Ni2VTe3 (P21/m) by r2SCAN+rVV10 -> unit-cell volume (12 atoms) 263.5 Å³
intermetallic Fe₂Pd₄Pt (Immm, #71) by r2SCAN -> conventional cell volume (14 atoms) 204.8 Å³
Li₂AcBSe₂S₂ (Fmm2, #42) by PBEsol -> cell volume 628.9 Å³, number of formula units Z 4
magnesium zinc fluoride MgZn₂F₆ (P-31m, #162) by r2SCAN -> conventional cell volume 99.60 Å³, number of atoms in the cell 9
rubidium indium selenide RbInSe₂ (C2/m, #12) by HSE06 -> cell volume V (8 atoms) 230.9 Å³
B2 CoFe by PBE -> unit-cell volume 22.94 Å³, number of atoms in the cell 2
intermetallic ScAuSn (P6₃mc, #186) by PBEsol -> unit cell volume (6 atoms) 125.2 Å³, volume per atom 20.87 Å³
intermetallic CeFe₂Al₁₀ (Cmcm, #63) by r2SCAN -> cell volume (Z = 4) 811.2 Å³